Calculated properties

[hybrid DFT (HSE06)] SrMgFe₄O₈ (P6₃/mcm): unit cell volume (Z = 2) = 345.5 Å³
[DFT (r2SCAN)] Ta₃Mo₁₃ (Pm-3m): unit cell volume (16 atoms) = 255.7 Å³, volume per atom = 15.98 Å³
[DFT (PBEsol)] CaAg₃Ga₃ (P2₁/m): unit cell volume = 256.8 Å³, number of formula units Z = 2, volume per atom = 18.34 Å³
[AM05] Sn₃SiGe₄ (P-43m): unit cell volume = 214.9 Å³, number of formula units Z = 1, volume per atom = 26.86 Å³
[DFT (r2SCAN)] Heusler Rh₂MnAl: unit cell volume (16 atoms) = 217.4 Å³
[optB88-vdW] TaS₂H (R3m): unit cell volume (hexagonal axes) = 184.0 Å³, number of formula units Z = 3
[r2SCAN+D4] ordered BeZnTe₀.₅S₁.₅ (Cm): unit cell volume (16 atoms) = 297.6 Å³
[DFT (PBEsol)] Mg2MnZnO4 (P4mm) (remark: not the ground state): unit cell volume (Z = 1) = 78.16 Å³, volume per atom = 9.770 Å³
[optB86b-vdW+U] InGaO₂ (P4mm): unit cell volume = 63.71 Å³, number of formula units Z = 1, volume per atom = 15.93 Å³
[MACE-MPA-0 (machine-learned potential)] BeZn₂SeTe₂ (P6₃mc): unit cell volume (Z = 2) = 305.3 Å³, volume per atom = 25.44 Å³
[DFT (r2SCAN)] AcFeO₆Cl (P312): unit cell volume (Z = 1) = 116.6 Å³, volume per atom = 12.95 Å³
[DFT (PBEsol)] Li₂ScRhO₄ (P2/m): unit cell volume (Z = 1) = 75.70 Å³, volume per atom = 9.462 Å³
[DFT (PBEsol)] Mg₅HgSTe₂Se₃ (Cm): unit cell volume (24 atoms) = 674.0 Å³, volume per atom = 28.08 Å³
[r2SCAN+U] Na₆CrCl₈ (I4/mmm): unit cell volume = 694.2 Å³, number of atoms in the cell = 30
[r2SCAN+rVV10] CsAgCl₃ (Pm-3m): unit cell volume (5 atoms) = 132.8 Å³
[BLYP] Cs₂PdTe₂ (C2/m): unit cell volume (10 atoms) = 431.6 Å³